crystal	space group	functional	result
Cu4SnSiO8	F-43m	SevenNet-l3i5 (machine-learned potential)	cell volume 600.6 Å³; number of formula units Z 4
Li₃Ga₂	R-3m	DFT (r2SCAN)	unit cell volume (hexagonal axes, Z = 3) 223.5 Å³